Simulation summary

When Eu₃AuO₆ [P-1, No. 2] is calculated with HSE, the computed least direct gap is 3.08 eV.
We ran r2SCAN+rVV10 on Cs₂SiCl₄ [Pnma, No. 62] and found that its computed least direct gap is 3.56 eV.
When Ba₂EuTaO₆ [R-3, No. 148] is calculated with HSE, the computed least direct gap is 3.83 eV.
We ran r2SCAN+U on Ba2MnF6 [I4/mmm] and found that its computed least direct gap is 4.24 eV.
When Na2VO(SO4)2 [P212121] is calculated with HSE, the computed least direct gap is 4.23 eV.
We ran HSE on Li₂PbPaBr₈ [P-1, No. 2] and found that its computed least direct gap is 3.22 eV.
We ran HSE on Rb3NaMn2O8 [P-3m1] and found that its computed least direct gap is 1.84 eV.
When BaIn₂Se₂S₂ [Cccm, No. 66] is calculated with HSE, the computed least direct gap is 3.02 eV and the computed band gap with spin-orbit coupling is 2.96 eV.